| Compound | Symmetry | Functional | Rms Fermi velocity [×10⁵ m/s] | Highest plasma frequency [eV] |
|---|---|---|---|---|
| BaSr2 | Pnma | r²SCAN | 2.34 | 1.40 |